Computed values

Formula, Space group, Functional, Result
ScSi2, Cmcm, r2SCAN, elastic constant (C11) 183 GPa; elastic constant (C12) 69.3 GPa; elastic constant (C13) 71.3 GPa; elastic constant (C22) 112 GPa; elastic constant (C23) 37.1 GPa; elastic constant (C33) 240 GPa
RbIO2F2, Pca21, r2SCAN shifted to the HSE06 gap, refractive index at long wavelengths 1.67; electronic permittivity 2.80; refractive index at 589 nm 1.70; birefringence at long wavelengths 0.030; birefringence at 589 nm 0.036; Abbe number 35
Y2O2(CN2), P63/mmc, r2SCAN, bulk modulus 130 GPa
Y₂ScZn, Imm2, r2SCAN, colour CIELAB (L*) 76; colour CIELAB (a*) -1; colour CIELAB (b*) -2; colour CIELAB (C*) 2
LaIr3Ge2, P6/mmm, r2SCAN, volume 18 Å³ per atom
Ba₂CeReO₆, C2/m, r2SCAN, Curie Weiss temperature -210 K
PdAu₂Ge₄, P2/m, r2SCAN, unscreened plasma energy of free electrons 5.18 eV; least unscreened plasma energy over polarisations 4.13 eV; lowest plasmon 14.38 eV; plasmonic quality −ε1/ε2 at 633 nm 0.37; sunlight absorbed by an opaque piece 33 %; daylight through a 10 nm film 19 %
InGa₃Al₄Sb₈, R3m, PBEsol, shear modulus (Hill average) 28.34 GPa; Young's modulus (Hill average) 71.79 GPa; elastic constant C11 93.70 GPa; elastic constant C12 32.07 GPa; elastic constant C13 27.26 GPa; elastic constant C33 100.6 GPa